Simulation summary

formula  space group  system  functional  remark  double donor level (+/2+) above Ev [eV]  double donor level (+/2+) below Ec [eV]  donor level (0/+) above Ev [eV]  donor ionization energy (0/+) [eV]
BaMg₅Bi₄  P-3m1  native barium interstitial (Baᵢ)  r²SCAN+rVV10 with HSE06 band edges  further charges may be stable  0.56  0.03  0.58  0.01